Computed values

According to r2SCAN, SnLi<sub>2</sub>SiS<sub>4</sub> (I-42m, #121) has a heat of formation of -1.00 eV atom⁻¹.

At the r2SCAN level, NaBC (P63/mmc) shows a heat of formation of -0.12 eV atom⁻¹.

According to r2SCAN, YScMgCo intermetallic (P4mm, #99) has a heat of formation of -0.17 eV atom⁻¹.

At the optB86b-vdW level, TiTl<sub>2</sub> intermetallic (R-3m, #166) shows a heat of formation of 0.26 eV atom⁻¹.

According to r2SCAN, ScRu<sub>6</sub>Ga<sub>5</sub> intermetallic (Cmmm, #65) has a heat of formation of -0.42 eV atom⁻¹.

According to LDA, TiY<sub>3</sub>N<sub>4</sub> (titanium yttrium nitride) (Pm, #6) has a heat of formation of -1.93 eV atom⁻¹.

According to r2SCAN+rVV10, a random alloy of Pb0.25Sn0.75O (P4/nmm) has a heat of formation of -1.40 eV atom⁻¹.

At the PBEsol level, K<sub>3</sub>SF (Pm-3m, #221) shows a heat of formation of -1.68 eV atom⁻¹.

According to r2SCAN+U, Li<sub>2</sub>Cr<sub>2</sub>B<sub>4</sub>O<sub>12</sub>H<sub>3</sub> (P1, #1) has a heat of formation of -2.15 eV atom⁻¹.

At the r2SCAN+D3(BJ)-ATM level, Zn<sub>3</sub>SbI<sub>3</sub> (Pm, #6) shows a heat of formation of -0.60 eV atom⁻¹.

According to r2SCAN+D3(BJ), HfPtSe4 (P1) has a heat of formation of -0.93 eV atom⁻¹.

According to r2SCAN, SrPd2Sn2 (I4/mmm) has a heat of formation of -0.72 eV atom⁻¹.

At the r2SCAN+rVV10 level, Mo<sub>4</sub>LaPb<sub>3</sub>O<sub>15</sub>N (P1, #1) shows a heat of formation of -2.13 eV atom⁻¹.

According to r2SCAN+rVV10, a random alloy of Mg<sub>x</sub>Zn<sub>1−x</sub>Te (x = 0.622) (F-43m, #216) has a heat of formation of -0.83 eV atom⁻¹.

According to SevenNet-0 (machine-learned potential), Cd<sub>2</sub>YSbO<sub>6</sub> (R3, #146) has a heat of formation of -1.90 eV atom⁻¹.

At the r2SCAN+rVV10 level, Ti2N2BrCl (Pmm2) shows a heat of formation of -1.76 eV atom⁻¹.

According to r2SCAN+rVV10, ordered In<sub>0.5</sub>Ga<sub>1.5</sub>S<sub>3</sub> (P-31m, #162) has a heat of formation of -0.62 eV atom⁻¹.

At the r2SCAN level, BaAu2Al3 (Cmcm) shows a heat of formation of -0.52 eV atom⁻¹.

According to LDA, WN<sub>2</sub> (tungsten nitride) (P6<sub>4</sub>22, #181) (remark: doubtful: it includes the strain energy of another functional's geometry) has a heat of formation of -0.59 eV atom⁻¹.

At the r2SCAN+rVV10 level, ordered CsBr<sub>0.8</sub>Cl<sub>0.2</sub> (Immm, #71) shows a heat of formation of -2.07 eV atom⁻¹.

At the r2SCAN level, Pd<sub>12</sub>GaSb<sub>3</sub> (palladium gallium antimonide) (P4/mmm, #123) shows a heat of formation of -0.40 eV atom⁻¹.

According to revPBE, 7M weberite Ta<sub>2</sub>Ca<sub>2</sub>O<sub>7</sub> has a heat of formation of -2.88 eV atom⁻¹.

According to r2SCAN, Dy<sub>2</sub>Au<sub>3</sub>Ga<sub>5</sub> intermetallic (Cmc2<sub>1</sub>, #36) has a heat of formation of -0.65 eV atom⁻¹.

According to HSE06, stannite-type SnZnAg<sub>2</sub>S<sub>4</sub> has a heat of formation of -0.49 eV atom⁻¹.